First-principles data

## MnCo2Ga4 (P4/mmm)
r2SCAN+DMFT at 600 K with a fixed double counting results
DMFT-calculated visible light transmission (VLT) through a 10 nm metal layer: 30 %
band gap in the paramagnetic state (DMFT optics): 0.0 eV
∫σ_DMFT(ω)dω/∫σ_band(ω)dω for ħω below 0.5 eV: 82 %
DMFT-calculated linear absorption coefficient for 5000 nm light: 24.1 per μm
DMFT reflectance at 5000 nm: 81 %
solar absorptance α_s of a planar surface (DMFT): 46.4 %